Computed values

r2SCAN+rVV10 run on SrZnSbBr in R-3m finished: calculated lowest direct energy gap with spin–orbit effects = 0.11 eV
r²SCAN run on CaAcSnN3 in Pmmn, No. 59 finished: calculated lowest direct energy gap with spin–orbit effects = 0.95 eV
r2SCAN+rVV10 run on C5H6AuCl2N11 in P-1, No. 2 finished: calculated lowest direct energy gap with spin–orbit effects = 2.15 eV
r2SCAN+rVV10 run on PtP2S6 in R3 finished: calculated lowest direct energy gap with spin–orbit effects = 1.51 eV